According to r²SCAN, Pd2Pt2SiGe (space group P3m1) (1 + 1 superlattice) has a density of 12.49 g/cm³, a mean distance to the nearest neighbour of 2.471 Å, a lattice constant a of 4.030 Å, a lattice constant c of 6.648 Å, a mean distance from Ge to its 7 nearest neighbours of 2.514 Å and a mean distance from Si to its 7 nearest neighbours of 2.462 Å.
At the r²SCAN+rVV10 level, rhombohedral As4S7W2 (space group R3) shows a density of 4.76 g/cm³, an energy above competing phases of 32 meV/atom and a cohesive energy of 4.36 eV/atom.
At the r²SCAN level, hexagonal Hf2O3Zr (space group P-62m) shows a density of 10.95 g/cm³, an energy above competing phases of 66 meV/atom and a cohesive energy of 7.30 eV/atom.
At the HSE06 level, HgMgZnS3 (space group Cm) shows a density of 4.689 g/cm³, a mean distance to the nearest neighbour of 2.413 Å, a lattice constant a of 19.74 Å, a lattice constant b of 4.012 Å, a lattice constant c of 6.963 Å and a β of the conventional cell of 96.76 °.
According to r²SCAN, BaSi2O5 (space group Pnma) has a density of 3.76 g/cm³, an energy above competing phases of -8 meV/atom and a cohesive energy of 6.37 eV/atom. As measured, BaSi2O5 (Pnma) has a density of 3.7 g/cm³ (orthorhombic, 298 K).
At the r²SCAN+U level, orthorhombic BaMn2O4 (space group Pbcn) shows a density of 5.18 g/cm³ and an energy above competing phases of 4 meV/atom.
At the r²SCAN+rVV10 level, amorphous Si58Al32B10 oxide (remark: a learned potential made the glass) shows a density of 2.37 g/cm³.
According to r²SCAN, hexagonal CuS8TaW3 (space group P6_3/mmc) has a density of 7.67 g/cm³, an energy above competing phases of 43 meV/atom and a cohesive energy of 5.45 eV/atom.
According to r²SCAN, monoclinic AuCs2O4P (space group C2/m) has a density of 5.13 g/cm³, an energy above competing phases of 6 meV/atom and a cohesive energy of 4.41 eV/atom.
According to r²SCAN+rVV10, non-crystalline 75.8SiO2–16.1Bi2O3–8.1Ga2O3 (mol%) (remark: a learned potential made the glass) has a density of 4.399 g/cm³, a Young's modulus of 58.485 GPa, a mean coordination of the cations of 4.261, a mean bond length of 1.850 Å and a formation energy of -2.466 eV/atom.
According to r²SCAN+rVV10, non-crystalline Ge12As7S81 (remark: a learned potential made the glass) has a density of 2.44 g/cm³.
According to r²SCAN, hexagonal AuBa2KSb2 (space group P-6m2) has a density of 5.795 g/cm³, a mean distance to the nearest neighbour of 3.340 Å, a lattice constant a of 5.914 Å, a lattice constant c of 14.27 Å and a mean distance from the Au site to its 14 nearest neighbours of 3.755 Å.